compound; space group; system; functional; remark; result
Ta₃Nb₄W; #123; -; r2SCAN; -; "shear modulus 49.1 GPa; Young's modulus 136 GPa; Poisson coefficient 0.39; calculated density 12.9 g/cc; modulus of hydrostatic compression 201 GPa; AU 0.20"
SrPbLa₈Si₆O₂₆; #143; gap: HSE06, wavelength: 589, thickness: 500; r²SCAN with independent particles and HSE06's gap, where absorption reaches 1 per μm; by direct transitions alone, 0.13 eV above the indirect gap; threshold energy hν for an absorption coefficient of 1 per micron 6.21 eV